Calculated properties

Crystal; Symmetry; Theory; Remark; Result
CsInCl2; R-3m; r2SCAN meta-GGA; -; "cell volume V (hexagonal axes, Z = 3) 449.9 Å³; volume per atom 37.49 Å³"
In; P4132; SevenNet-l3i5 (machine-learned potential); -; "cell volume V 563.6 Å³; number of atoms in the cell 20; volume per atom 28.18 Å³"
tetragonal SrBaO₂; P4/mmm, no. 123; HSE06 hybrid DFT; -; "cell volume V 77.07 Å³; number of atoms in the cell 4; volume per atom 19.27 Å³"
trigonal TaO₂F; P3₁21, no. 152; r2SCAN meta-GGA; -; "cell volume V 179.5 Å³; number of atoms in the cell 12; volume per atom 14.96 Å³"
monoclinic Au₈Cu₂Pd₅Zr₅; P2/c, no. 13; r2SCAN meta-GGA; -; "cell volume V 680.8 Å³; number of atoms in the cell 40; volume per atom 17.02 Å³"
vacancy-ordered double perovskite SnCs₂Cl₆; -; GGA-PBEsol; -; cell volume V (Z = 4) 1106 Å³
BeHgS2; I-42d; GGA-PBEsol; -; cell volume V (16 atoms) 299.9 Å³
VMoF8; P21; HSE06+D3; -; "cell volume V 284.2 Å³; number of atoms in the cell 20"
CaSc2ZrO6; R32; GGA-PBE; -; "cell volume V (hexagonal axes, Z = 3) 379.1 Å³; volume per atom 12.64 Å³"
cubic Ru₂NbZr; Fm-3m, no. 225; GGA-PBEsol; -; "cell volume V (Z = 4) 257.5 Å³; volume per atom 16.09 Å³"
orthorhombic Ni₂Sr₃O₅; Cmmm, no. 65; GGA-PBEsol; doubtful; "cell volume V 267.2 Å³; number of formula units Z 2"
trigonal ZnMg₂O₃; P-3m1, no. 164; GGA-PBEsol; -; "cell volume V (Z = 1) 56.83 Å³; volume per atom 9.471 Å³"